With harmonic phonons (r²SCAN+rVV10, with PBEsol+U's Born charges), we obtain for Bi6NpO12 (R-3) a ratio of upper to lower edge energy of the lowest-energy phonon gap with the r2SCAN meta-GGA (taken as 1 if gapless) of 1.03, a phonon zero-point energy computed with the r2SCAN functional of 47.9 meV per atom, a phonon entropy at 298 K calculated with r2SCAN of 532 J/(mol K) and a C_V(298 K) from r2SCAN harmonic phonons of 405 J/(mol K).
With r2SCAN, we obtain for NH4MnAs3S6 (R3) a S_vib(50 K) of 50 J/(mol K), a S_vib(100 K) of 138 J/(mol K), a S_vib(200 K) of 285 J/(mol K), a S_vib(298 K) of 388 J/(mol K), a S_vib(600 K) of 592 J/(mol K) and a S_vib(1000 K) of 756 J/(mol K).
Calculations on triclinic Fe3Co (P-1) with r2SCAN yield a distance to the convex hull of 16 meV per atom, a cohesive energy of 4.80 eV/atom, a D(E_F) of 0.32 per eV per atom, an unrenormalised electronic heat capacity coefficient of 3.00 mJ/(mol K²) and a ρ_calc of 8.20 g/cm^3.
With r2SCAN, we obtain for tetragonal La2CoIr4As3 (P-4m2) a distance to the convex hull of 34 meV per atom, a cohesive energy of 5.75 eV/atom, a D(E_F) of 0.44 per eV per atom, an unrenormalised electronic heat capacity coefficient of 10.4 mJ/(mol K²), a ρ_calc of 12.09 g/cm^3 and a formation energy with SOC of -0.770 eV/atom.